* alpha-manganese bismuth: r2SCAN unit cell volume 97.28 Å³, number of atoms in the cell 4
* CuIn5S8 (No. 216): PBEsol unit cell volume 1214 Å³, number of formula units Z 4, volume per atom 21.68 Å³
* Sc6SbSe5 (No. 12): r2SCAN unit cell volume 509.0 Å³, number of formula units Z 2, volume per atom 21.21 Å³
* YZn5 (P6/mmm): AM05 unit cell volume 97.67 Å³, number of formula units Z 1, volume per atom 16.28 Å³